Calculations on tetragonal KPd2As2 (I4/mmm) with DFT (r2SCAN) yield a bulk modulus B0 of 29 GPa. Measurements on C (graphite, P63/mmc) at ambient pressure find a bulk modulus of 34.8 GPa. With rev-vdW-DF2, we obtain for graphite (C) (P63/mmc) (at 4 GPa) a bulk modulus B0 of 194 GPa. Calculations on LiGdAu2P2 (P-3m1) with DFT (r2SCAN) yield a bulk modulus B0 of 68 GPa. With DFT-PBEsol, we obtain for tetragonal Ti2RhCu (P4mm) a bulk modulus B0 of 166 GPa. With PET-MAD-S 1.6 (machine-learned potential), we obtain for TaNbC2 (C2/m) a bulk modulus B0 of 234 GPa. Calculations on orthorhombic Na2SiN2 (Ibam) with r²SCAN+rVV10 yield a bulk modulus B0 of 82 GPa. With PET-OMAD-S (machine-learned potential), we obtain for hexagonal Y3ZrB8 (P6/mmm) a bulk modulus B0 of 167 GPa. With DFT-PBE, we obtain for cubic OsSi (Pm-3m) a bulk modulus B0 of 290 GPa. Calculations on tetragonal Cr3N2 (I4/mmm) with DFT-PBE yield a bulk modulus B0 of 216 GPa. With DFT (r2SCAN), we obtain for orthorhombic ScCoC2 (Amm2) a bulk modulus B0 of 194 GPa. With DFT-PBE, we obtain for orthorhombic CrRu2Ir5 (Cmmm) a bulk modulus B0 of 315 GPa. Calculations on beta-Li3N (P63/mmc) with PET-OMAD-S (machine-learned potential) yield a bulk modulus B0 of 70 GPa. With r²SCAN+rVV10, we obtain for Li3Lu2As3 (R-3m) a bulk modulus B0 of 69 GPa. With DFT (r2SCAN), we obtain for tetragonal TiVC2 (P4/mmm) a bulk modulus B0 of 290 GPa. Calculations on tetragonal SrLa (P4/mmm) with DFT-PBEsol yield a bulk modulus B0 of 20 GPa. Experiment gives unstrained ZnS (zincblende, F-43m) a bulk modulus of 77 GPa. Calculations on zinc-blende ZnS (F-43m) (-1% biaxial strain in the (001) plane) with DFT-PBEsol yield a bulk modulus B0 of 83 GPa. As measured, Cu (Fm-3m) at ambient pressure has a bulk modulus of 138 GPa (293 K). With DFT-PBEsol, we obtain for Cu (Fm-3m) (at 1.5 GPa) a bulk modulus B0 of 172 GPa. With PET-OMAD-S (machine-learned potential), we obtain for cubic In3BSb4 (P-43m) a bulk modulus B0 of 52 GPa. With DFT-PBEsol, we obtain for cubic ordered PbTe0.25Se0.75 (Pm-3m) a bulk modulus B0 of 51 GPa. Calculations on tetragonal ordered PbS0.2Se0.8 (I4/mmm) with GFN1-xTB (tight binding) yield a bulk modulus B0 of 99 GPa. Calculations on cubic ordered CsI0.75Br0.25 (Im-3m) with DFT-PBE yield a bulk modulus B0 of 16 GPa. Calculations on cubic Sc3BTl (Pm-3m) with DFT-PBEsol yield a bulk modulus B0 of 82 GPa. Calculations on tetragonal HfTiMo (P4122) with DFT-PBE yield a bulk modulus B0 of 140 GPa. With DFT (r2SCAN), we obtain for orthorhombic CrNiB (Pnma) a bulk modulus B0 of 209 GPa.